HfTiO4 (space group I41md), +3.6% uniaxial strain along [001], other dimensions held by PET-OMat-S+D3(BJ) (machine-learned potential) -> lowest zone-center optical phonon frequency (negative if imaginary) -122.1 cm^-1
monoclinic ordered ZnS0.4Se0.2Te0.4 (space group Cm, No. 8), -2% biaxial strain in the (001) plane by r2SCAN -> lowest zone-center optical phonon frequency (negative if imaginary) 49.89 cm^-1
monoclinic VTa2TiC2 (space group Pm, No. 6) by PBEsol -> lowest zone-center optical phonon frequency (negative if imaginary) 147.8 cm^-1, EPC constant λ 0.187, mean free path of electrons at 300 K 10.10 nm
rhombohedral Lu2AsBi (space group R-3m, No. 166), -1.2% biaxial strain in the (0001) plane by r2SCAN -> lowest zone-center optical phonon frequency (negative if imaginary) 86.50 cm^-1
InNiSn (space group P42/mmc) by PBEsol -> lowest zone-center optical phonon frequency (negative if imaginary) 35.57 cm^-1
Hg2SSe (space group Pmm2) by PBEsol (remark: metallic, and in good metals electrons carry most of the heat; the lattice part leaves out scattering by electrons, so may be too high) -> lowest zone-center optical phonon frequency (negative if imaginary) 16.94 cm^-1, orientation-averaged phonon thermal conductivity at 300 K 0.657 W/(m·K), Tr(κ_L)/3 at 300 K with zero isotopic mass variance 0.659 W/(m·K)
trigonal Y2CN2O2 (space group P-3m1, No. 164) by r2SCAN -> lowest zone-center optical phonon frequency (negative if imaginary) 121.0 cm^-1, orientation-averaged phonon thermal conductivity at 300 K 9.635 W/(m·K), lattice contribution to the thermal conductivity normal to the c axis at 300 K 11.04 W/(m·K), Tr(κ_L)/3 at 300 K with zero isotopic mass variance 9.638 W/(m·K)
Co2Pt4Ni3 (space group C2/m) by EAM (force field) -> lowest zone-center optical phonon frequency (negative if imaginary) 61.89 cm^-1
tetragonal CuTi2Ge (space group P4/mmm, No. 123) by r2SCAN -> lowest zone-center optical phonon frequency (negative if imaginary) 118.6 cm^-1
tetragonal NiRh5 (space group P4/mmm, No. 123) by HSE06 -> lowest zone-center optical phonon frequency (negative if imaginary) 98.60 cm^-1
monoclinic Ga3TeSe2 (space group Cm, No. 8), +1% biaxial strain in the (001) plane, other dimensions held by rVV10 -> lowest zone-center optical phonon frequency (negative if imaginary) 45.98 cm^-1
NbNiCuIn (space group F-43m) by r2SCAN -> lowest zone-center optical phonon frequency (negative if imaginary) 134.8 cm^-1
Y3Rh2Ag (space group P4/mmm) by r2SCAN -> lowest zone-center optical phonon frequency (negative if imaginary) 57.57 cm^-1
tetragonal In2ZnSiN4 (space group I-42m, No. 121), on the lattice of ZnIn2GeN4 by PBEsol -> lowest zone-center optical phonon frequency (negative if imaginary) 136.5 cm^-1
trigonal Si5C (space group P3m1, No. 156), at 6 GPa by MACE-MPA-0 (machine-learned potential) -> lowest zone-center optical phonon frequency (negative if imaginary) 82.45 cm^-1
rhombohedral ordered In0.6Ga0.4P0.4Sb0.6 (space group R3m, No. 160), on the lattice of In3Al2P2Sb3 by MACE-MPA-0+D3(BJ) (machine-learned potential) -> lowest zone-center optical phonon frequency (negative if imaginary) 19.73 cm^-1